ScOBr (No. 166) by r2SCAN+rVV10 → volume of the unit cell (hexagonal axes) 318.6 Å³, number of atoms in the cell 18, volume per atom 17.70 Å³
In2TeSe (No. 160) by DFT (r2SCAN) → unit cell volume (hexagonal axes, 12 atoms) 409.0 Å³, volume per atom 34.08 Å³
HfTiN2 (Pmmn) by DFT-PBEsol → unit cell volume (8 atoms) 83.51 Å³
AuPd2AgSn2 (P-3m1) by PET-MAD-S 1.6 (machine-learned potential) → cell volume V (6 atoms) 109.3 Å³
β-HgS by hybrid DFT (HSE06) → unit-cell volume 207.6 Å³, number of atoms in the cell 8
Sc2GeSi2 (No. 127) by DFT (LDA) → volume of the conventional unit cell (Z = 2) 169.5 Å³
lead bismuth niobium oxide (Pb2BiNbO6) (No. 12) by r2SCAN+rVV10 → volume of the unit cell 297.1 Å³, number of formula units Z 2
CoPSe (P213) by DFT (r2SCAN) → unit cell volume 174.0 Å³, number of formula units Z 4
titanium iron nickel silicide (TiFe2NiSi3) (No. 12) by DFT (r2SCAN) → unit cell volume (Z = 2) 174.0 Å³
TaMoW2 intermetallic (No. 216) by rev-vdW-DF2 → unit-cell volume (Z = 4) 259.6 Å³
nickel zinc phosphide (Ni2ZnP) (No. 62) by DFT (r2SCAN) → unit-cell volume 190.9 Å³, number of atoms in the cell 16, volume per atom 11.93 Å³
Ti4TaCu3 (P4/mmm) by hybrid DFT (HSE06) → volume of the conventional unit cell 122.1 Å³, number of formula units Z 1, volume per atom 15.26 Å³
La2Si4CN6 (No. 62) by r2SCAN+rVV10 → unit cell volume 641.2 Å³, number of atoms in the cell 52
CaMn2Bi2 intermetallic (No. 164) by DFT (r2SCAN) → unit cell volume 140.9 Å³, number of formula units Z 1, volume per atom 28.18 Å³
Nb2Ru3IrCo2 intermetallic (No. 25) by DFT-PBEsol → unit-cell volume 107.8 Å³, number of atoms in the cell 8
scandium aluminum nitride (Sc3AlN4) (No. 166) by DFT-PBEsol → cell volume V (hexagonal axes, 24 atoms) 250.5 Å³, volume per atom 10.44 Å³
cubic perovskite RbPbF3 by r2SCAN+rVV10 → unit cell volume (5 atoms) 108.6 Å³, volume per atom 21.71 Å³
strontium hafnium oxide (SrHfO3) (No. 167) by r2SCAN-L → unit cell volume (hexagonal axes) 409.6 Å³, number of atoms in the cell 30
Y2NH3 (No. 164) by r2SCANh → volume of the unit cell 62.28 Å³, number of atoms in the cell 6
GaBPSb (No. 24) by MS-PBEl → cell volume V 305.6 Å³, number of atoms in the cell 16
WICl2 (No. 43) by r2SCAN+U → cell volume 1972 Å³, number of formula units Z 16
Ge2SbScTe5 (P3m1) by DFT (LDA) → cell volume V 244.6 Å³, number of atoms in the cell 9
Sr2SiO4 (No. 70) by PBE0+SOC → unit cell volume (Z = 8) 846.3 Å³
gallium aluminum phosphide (Ga2AlP3) (No. 119) by DFT-PBEsol → unit cell volume (Z = 2) 242.8 Å³